First-principles data

We ran GGA-PBEsol on BiSnCsBr6 (P-31m) and found that its energy relative to the P312 ordering is 54.88 meV per atom.